As1 O8 V1 Y2 [I-4m2] by r2SCAN+U => net magnetic moment μ 0.0 μ_B/atom
Br5 Cl2 Cs3 Pu2 [I4/mmm] by r2SCAN+rVV10 => net magnetic moment μ 0.0 μ_B/atom
Ag1 C1 Y2 [R-3m] by r²SCAN => net magnetic moment μ 0.2 μ_B/atom
Ba1 Mg1 O2 [P3₁21] by B3LYP => net magnetic moment μ 0.0 μ_B/atom